Simulation summary

Cs₃F₉Fe₂ in P6₃/mmc, T = 300 K
functional: r²SCAN+U
50% thermal conductivity accumulation frequency at 100 nm grain size: 40 cm⁻¹
90% thermal conductivity accumulation frequency at 100 nm grain size: 243 cm⁻¹

CuAlZrS4 in Imma, at 300 K
functional: r²SCAN
50% thermal conductivity accumulation frequency at 100 nm grain size: 55 cm⁻¹
90% thermal conductivity accumulation frequency at 100 nm grain size: 176 cm⁻¹

Ba₃N₂O₁₂Si₆ in P3̄, T = 300 K
functional: r²SCAN
50% thermal conductivity accumulation frequency at 100 nm grain size: 98 cm⁻¹
90% thermal conductivity accumulation frequency at 100 nm grain size: 477 cm⁻¹

Li₂O₃Si in Cmc2₁, T = 300 K
functional: r²SCAN
50% thermal conductivity accumulation frequency at 100 nm grain size: 128 cm⁻¹
90% thermal conductivity accumulation frequency at 100 nm grain size: 328 cm⁻¹

RhSn2 in I4/mcm, at 600 K
functional: r²SCAN
50% thermal conductivity accumulation frequency at 100 nm grain size: 61 cm⁻¹
90% thermal conductivity accumulation frequency at 100 nm grain size: 135 cm⁻¹

AsCuO₄Pb in P1̄, T = 300 K
functional: r²SCAN
50% thermal conductivity accumulation frequency at 100 nm grain size: 37 cm⁻¹
90% thermal conductivity accumulation frequency at 100 nm grain size: 217 cm⁻¹

Cs2VF4 in I4/mmm, at 300 K
functional: r²SCAN+U
50% thermal conductivity accumulation frequency at 100 nm grain size: 47 cm⁻¹
90% thermal conductivity accumulation frequency at 100 nm grain size: 258 cm⁻¹

F₈K₂Ni₃ in C2/m, T = 300 K
functional: r²SCAN+U
50% thermal conductivity accumulation frequency at 100 nm grain size: 60 cm⁻¹
90% thermal conductivity accumulation frequency at 100 nm grain size: 157 cm⁻¹

Ga₂Ru in Fddd, T = 300 K
functional: r²SCAN
50% thermal conductivity accumulation frequency at 100 nm grain size: 114 cm⁻¹
90% thermal conductivity accumulation frequency at 100 nm grain size: 204 cm⁻¹

CdIn4As4Se in R3m, at 300 K
functional: r²SCAN+rVV10
50% thermal conductivity accumulation frequency at 100 nm grain size: 52 cm⁻¹
90% thermal conductivity accumulation frequency at 100 nm grain size: 108 cm⁻¹

FeH₆MgRb₂ in P3̄m1, T = 300 K
functional: r²SCAN
50% thermal conductivity accumulation frequency at 100 nm grain size: 154 cm⁻¹
90% thermal conductivity accumulation frequency at 100 nm grain size: 266 cm⁻¹

Ca₃InN₃ in Cmcm, T = 300 K
functional: r²SCAN
50% thermal conductivity accumulation frequency at 100 nm grain size: 80 cm⁻¹
90% thermal conductivity accumulation frequency at 100 nm grain size: 286 cm⁻¹

CsCuLa₂Se₄ in Cmcm, T = 300 K
functional: r²SCAN+rVV10
50% thermal conductivity accumulation frequency at 100 nm grain size: 41 cm⁻¹
90% thermal conductivity accumulation frequency at 100 nm grain size: 100 cm⁻¹

GaO₆ScZn₃ in R3m, T = 300 K
functional: r²SCAN
50% thermal conductivity accumulation frequency at 100 nm grain size: 107 cm⁻¹
90% thermal conductivity accumulation frequency at 100 nm grain size: 241 cm⁻¹

KSbB2O6 in Cc, at 300 K
functional: r²SCAN
50% thermal conductivity accumulation frequency at 100 nm grain size: 58 cm⁻¹

fibrous red P, T = 300 K
functional: r²SCAN+rVV10
50% thermal conductivity accumulation frequency at 100 nm grain size: 88 cm⁻¹
90% thermal conductivity accumulation frequency at 100 nm grain size: 210 cm⁻¹

Sr2NiN2 in I4/mmm, at 300 K
functional: r²SCAN
50% thermal conductivity accumulation frequency at 100 nm grain size: 98 cm⁻¹
90% thermal conductivity accumulation frequency at 100 nm grain size: 160 cm⁻¹

CdHg₂S₃ in Cmc2₁, T = 300 K
functional: r²SCAN+rVV10
50% thermal conductivity accumulation frequency at 100 nm grain size: 41 cm⁻¹
90% thermal conductivity accumulation frequency at 100 nm grain size: 105 cm⁻¹

NbPtGa in F-43m, at 600 K
functional: r²SCAN
50% thermal conductivity accumulation frequency at 100 nm grain size: 91 cm⁻¹
90% thermal conductivity accumulation frequency at 100 nm grain size: 169 cm⁻¹

Ca₂S₃Sr in Immm, T = 600 K
functional: r²SCAN
50% thermal conductivity accumulation frequency at 100 nm grain size: 95 cm⁻¹
90% thermal conductivity accumulation frequency at 100 nm grain size: 179 cm⁻¹

Cs2LiScCl6 in R-3m, at 300 K
functional: r²SCAN+rVV10
50% thermal conductivity accumulation frequency at 100 nm grain size: 33 cm⁻¹
90% thermal conductivity accumulation frequency at 100 nm grain size: 91 cm⁻¹

alpha-Si₃Ta₅ in I4/mcm, T = 600 K
functional: r²SCAN
50% thermal conductivity accumulation frequency at 100 nm grain size: 79 cm⁻¹
90% thermal conductivity accumulation frequency at 100 nm grain size: 184 cm⁻¹

AuCuS₄ in P2/c, T = 600 K
functional: r²SCAN
50% thermal conductivity accumulation frequency at 100 nm grain size: 48 cm⁻¹
90% thermal conductivity accumulation frequency at 100 nm grain size: 83 cm⁻¹

Ge₂O₇SrZr in C2, T = 300 K
functional: r²SCAN
50% thermal conductivity accumulation frequency at 100 nm grain size: 96 cm⁻¹
90% thermal conductivity accumulation frequency at 100 nm grain size: 304 cm⁻¹